Crystal, Symmetry, Theory, Remark, Result
Ti10O13, #12, DFT-HSE06, -, theoretical band gap 0.00 eV
Rb3FeS3, Cmce, r2SCAN+rVV10, has imaginary modes, highest phonon frequency 379 cm-1; highest longitudinal phonon frequency at gamma 379 cm-1